Simulation summary

We ran DFT (r2SCAN) on Ba₂InSn₃ in Cm and found that its unscreened Drude plasma energy is 2.87 eV, its minimum principal-axis bare plasma energy ħω_p,min is 2.65 eV, its energy of the lowest plasmon mode is 10.25 eV, its solar-weighted absorptance of an optically thick sample is 57 %, its visible light transmittance of a 10 nm film is 26 % and its spectral width of the hyperbolic regime is 0.00 eV.
We ran DFT (r2SCAN) on BaAu₆Al in R3̄m and found that its unscreened Drude plasma energy is 4.39 eV, its minimum principal-axis bare plasma energy ħω_p,min is 2.28 eV, its localised surface plasmon Q factor (−ε1/ε2) for 633 nm light is 0.22, its solar-weighted absorptance of an optically thick sample is 38 %, its visible light transmittance of a 10 nm film is 26 % and its spectral width of the hyperbolic regime is 0.00 eV.
We ran DFT (r2SCAN) on Ti₂Ni₂Zn₃ in R3̄m and found that its unscreened Drude plasma energy is 2.30 eV, its minimum principal-axis bare plasma energy ħω_p,min is 2.17 eV, its energy of the lowest plasmon mode is 14.18 eV, its localised surface plasmon Q factor (−ε1/ε2) for 633 nm light is 0.20, its solar-weighted absorptance of an optically thick sample is 44 % and its visible light transmittance of a 10 nm film is 28 %.
We ran DFT (r2SCAN) on LaMgPd₄Al₂ in R3̄m and found that its unscreened Drude plasma energy is 4.92 eV, its minimum principal-axis bare plasma energy ħω_p,min is 3.87 eV, its energy of the lowest plasmon mode is 11.28 eV, its localised surface plasmon Q factor (−ε1/ε2) for 633 nm light is 1.2, its solar-weighted absorptance of an optically thick sample is 30 % and its visible light transmittance of a 10 nm film is 43 %.
When Ca₃CuIn₃Ge₂ in P6̄2m is calculated with DFT (r2SCAN), the unscreened Drude plasma energy is 3.21 eV, the minimum principal-axis bare plasma energy ħω_p,min is 3.01 eV, the energy of the lowest plasmon mode is 12.58 eV, the solar-weighted absorptance of an optically thick sample is 43 %, the visible light transmittance of a 10 nm film is 17 % and the spectral width of the hyperbolic regime is 0.00 eV.
When V₃MoRu in C2/m is calculated with DFT (r2SCAN), the unscreened Drude plasma energy is 5.22 eV, the minimum principal-axis bare plasma energy ħω_p,min is 5.05 eV, the energy of the lowest plasmon mode is 10.79 eV, the solar-weighted absorptance of an optically thick sample is 35 %, the visible light transmittance of a 10 nm film is 12 % and the spectral width of the hyperbolic regime is 0.00 eV.
We ran DFT (r2SCAN) on YAgSn in P63mc and found that its unscreened Drude plasma energy is 1.80 eV, its minimum principal-axis bare plasma energy ħω_p,min is 1.25 eV, its energy of the lowest plasmon mode is 12.87 eV, its solar-weighted absorptance of an optically thick sample is 50 %, its visible light transmittance of a 10 nm film is 18 % and its spectral width of the hyperbolic regime is 0.00 eV.
We ran DFT (r2SCAN) on HfPd₆Ge in Cmmm and found that its unscreened Drude plasma energy is 2.90 eV, its minimum principal-axis bare plasma energy ħω_p,min is 2.71 eV, its energy of the lowest plasmon mode is 10.34 eV, its solar-weighted absorptance of an optically thick sample is 42 %, its visible light transmittance of a 10 nm film is 16 % and its spectral width of the hyperbolic regime is 0.00 eV.
We ran r²SCAN+rVV10 on Ca₃La₅Se₈ in R3̄m and found that its unscreened Drude plasma energy is 3.32 eV, its minimum principal-axis bare plasma energy ħω_p,min is 3.05 eV, its energy of the lowest plasmon mode is 11.02 eV, its solar-weighted absorptance of an optically thick sample is 56 %, its visible light transmittance of a 10 nm film is 76 % and its spectral width of the hyperbolic regime is 0.00 eV.
We ran DFT (r2SCAN) on Zr4AgAuN2 in Amm2 and found that its unscreened Drude plasma energy is 3.10 eV, its minimum principal-axis bare plasma energy ħω_p,min is 2.56 eV, its energy of the lowest plasmon mode is 14.63 eV, its localised surface plasmon Q factor (−ε1/ε2) for 633 nm light is 0.14, its solar-weighted absorptance of an optically thick sample is 44 % and its visible light transmittance of a 10 nm film is 26 %.
We ran DFT (r2SCAN) on Sr2YPtO6 in Fm-3m and found that its unscreened Drude plasma energy is 1.94 eV, its energy of the lowest plasmon mode is 0.98 eV, its extent of the optically clear region above the plasmon energy is 0.84 eV, its solar-weighted absorptance of an optically thick sample is 83 %, its visible light transmittance of a 10 nm film is 90 % and its average interband contribution to Im(ε) in the 800–2500 nm range is 0.30.
We ran DFT (r2SCAN) on Ba2MgAg3 in Fmmm and found that its unscreened Drude plasma energy is 3.99 eV, its minimum principal-axis bare plasma energy ħω_p,min is 3.15 eV, its energy of the lowest plasmon mode is 7.46 eV, its localised surface plasmon Q factor (−ε1/ε2) for 633 nm light is 0.92, its solar-weighted absorptance of an optically thick sample is 35 % and its visible light transmittance of a 10 nm film is 44 %.
When InGa₄Al in C2/m is calculated with DFT (r2SCAN), the unscreened Drude plasma energy is 8.14 eV, the minimum principal-axis bare plasma energy ħω_p,min is 6.97 eV, the energy of the lowest plasmon mode is 13.20 eV, the localised surface plasmon Q factor (−ε1/ε2) for 633 nm light is 1.3, the solar-weighted absorptance of an optically thick sample is 15 % and the visible light transmittance of a 10 nm film is 8 %.
We ran DFT (r2SCAN) on Au6ZnBi in P4/mmm and found that its unscreened Drude plasma energy is 5.93 eV, its minimum principal-axis bare plasma energy ħω_p,min is 5.22 eV, its energy of the lowest plasmon mode is 10.65 eV, its localised surface plasmon Q factor (−ε1/ε2) for 633 nm light is 1.0, its solar-weighted absorptance of an optically thick sample is 26 % and its visible light transmittance of a 10 nm film is 27 %.
When ordered SrGa₀.₂₅Al₀.₇₅ in Pmm2 is calculated with DFT (r2SCAN), the unscreened Drude plasma energy is 2.82 eV, the minimum principal-axis bare plasma energy ħω_p,min is 1.92 eV, the energy of the lowest plasmon mode is 10.15 eV, the localised surface plasmon Q factor (−ε1/ε2) for 633 nm light is 0.11, the solar-weighted absorptance of an optically thick sample is 51 % and the visible light transmittance of a 10 nm film is 40 %.
We ran r²SCAN+rVV10 on Ba₆Pd₂HBr₃ in C2/m and found that its unscreened Drude plasma energy is 2.41 eV, its minimum principal-axis bare plasma energy ħω_p,min is 1.48 eV, its energy of the lowest plasmon mode is 17.12 eV, its solar-weighted absorptance of an optically thick sample is 65 %, its visible light transmittance of a 10 nm film is 67 % and its spectral width of the hyperbolic regime is 0.00 eV.
When CaRu₂Zn₃ in P6/mmm is calculated with DFT (r2SCAN), the unscreened Drude plasma energy is 4.27 eV, the minimum principal-axis bare plasma energy ħω_p,min is 2.56 eV, the energy of the lowest plasmon mode is 12.31 eV, the localised surface plasmon Q factor (−ε1/ε2) for 633 nm light is 0.21, the solar-weighted absorptance of an optically thick sample is 40 % and the visible light transmittance of a 10 nm film is 29 %.
We ran DFT (r2SCAN) on Y₂AgSn₃ in Fmmm and found that its unscreened Drude plasma energy is 3.40 eV, its minimum principal-axis bare plasma energy ħω_p,min is 3.01 eV, its energy of the lowest plasmon mode is 13.30 eV, its localised surface plasmon Q factor (−ε1/ε2) for 633 nm light is 0.26, its solar-weighted absorptance of an optically thick sample is 37 % and its visible light transmittance of a 10 nm film is 21 %.
We ran DFT (r2SCAN) on GaAlSn in F4̄3m and found that its unscreened Drude plasma energy is 2.71 eV, its energy of the lowest plasmon mode is 13.61 eV, its localised surface plasmon Q factor (−ε1/ε2) for 633 nm light is 3.0, its solar-weighted absorptance of an optically thick sample is 14 %, its visible light transmittance of a 10 nm film is 22 % and its average interband contribution to Im(ε) in the 800–2500 nm range is 170.
When AuSn₂As in R3̄m is calculated with DFT (r2SCAN), the unscreened Drude plasma energy is 7.37 eV, the minimum principal-axis bare plasma energy ħω_p,min is 7.28 eV, the energy of the lowest plasmon mode is 15.56 eV, the localised surface plasmon Q factor (−ε1/ε2) for 633 nm light is 0.91, the solar-weighted absorptance of an optically thick sample is 20 % and the visible light transmittance of a 10 nm film is 13 %.
We ran DFT (r2SCAN) on YbRu₂P₂ in I4/mmm and found that its unscreened Drude plasma energy is 3.81 eV, its minimum principal-axis bare plasma energy ħω_p,min is 3.46 eV, its energy of the lowest plasmon mode is 18.23 eV, its solar-weighted absorptance of an optically thick sample is 49 %, its visible light transmittance of a 10 nm film is 32 % and its spectral width of the hyperbolic regime is 0.00 eV.
We ran DFT (r2SCAN) on pyrochlore Lu₂Rh₂O₇ and found that its unscreened Drude plasma energy is 1.55 eV, its energy of the lowest plasmon mode is 12.37 eV, its solar-weighted absorptance of an optically thick sample is 77 %, its visible light transmittance of a 10 nm film is 84 % and its average interband contribution to Im(ε) in the 800–2500 nm range is 4.9.
We ran DFT (r2SCAN) on CaPd₂Cu₃ in P6/mmm and found that its unscreened Drude plasma energy is 5.31 eV, its energy of the lowest plasmon mode is 7.59 eV, its localised surface plasmon Q factor (−ε1/ε2) for 633 nm light is 0.52, its solar-weighted absorptance of an optically thick sample is 38 %, its visible light transmittance of a 10 nm film is 36 % and its spectral width of the hyperbolic regime is 0.00 eV.
When Y₅GeAs₄ in I4/m is calculated with DFT (r2SCAN), the unscreened Drude plasma energy is 2.85 eV, the minimum principal-axis bare plasma energy ħω_p,min is 2.62 eV, the energy of the lowest plasmon mode is 16.09 eV, the solar-weighted absorptance of an optically thick sample is 61 %, the visible light transmittance of a 10 nm film is 48 % and the spectral width of the hyperbolic regime is 0.00 eV.